Calculated properties

Calculations on CaZn2Sb2 (P-3m1, No. 164) with DFT (LDA) yield a unit cell volume (Z = 1) of 119.7 Å³. Calculations on MgCd3Se2Te2 (P3m1, No. 156) with MS0 yield a unit cell volume of 253.1 Å³, a number of atoms in the cell of 8 and a volume per atom of 31.63 Å³. With DFT-r2SCAN, we obtain for Ru5Pt (Amm2, No. 38) a unit cell volume of 165.4 Å³ and a number of atoms in the cell of 12. Calculations on rock-salt YS (Fm-3m) with DFT-PBEsol yield a unit cell volume (8 atoms) of 162.5 Å³. Calculations on Zn2P2S6 (R-3, No. 148) with r2SCAN+rVV10 yield a unit cell volume (hexagonal axes, 30 atoms) of 591.0 Å³. With WC, we obtain for In2GaAlSb4 (P3m1, No. 156) a unit cell volume of 257.8 Å³ and a number of formula units Z of 1. Calculations on Ta3Nb4Mn (P4/mmm, No. 123) with DFT-PBEsol yield a unit cell volume of 133.3 Å³ and a number of atoms in the cell of 8. With r2SCAN+rVV10, we obtain for Sr2ZnO2Cl2 (I4/mmm, No. 139) a unit cell volume (14 atoms) of 248.1 Å³.